DFT results

According to r2SCAN meta-GGA, tetragonal PS4Sm in I4_1/acd, No. 142 has a B/G of 1.84, a speed of sound (longitudinal) of 4.50 km/s, a transverse elastic wave velocity vt of 2.53 km/s, an average sound velocity of 2.81 km/s, a T_Debye of 292 K and a κ_min of 0.64 W/(m·K).